Within SOGGA, Pb4SnSe3TeS [Pm] is found to have a cell volume (20 atoms) of 561.0 Å³.

Within MACE-MPA-0 (machine-learned potential), monoclinic TiGeSi [C2/c] is found to have a cell volume (12 atoms) of 180.4 Å³ and a volume per atom of 15.03 Å³.

stannite GaZn2CuSe4 was studied in r2SCAN meta-GGA, where its cell volume (16 atoms) equals 356.0 Å³.

trigonal MoVP2 [P-3m1] was studied in SCAN+rVV10, where its cell volume (4 atoms) equals 54.47 Å³.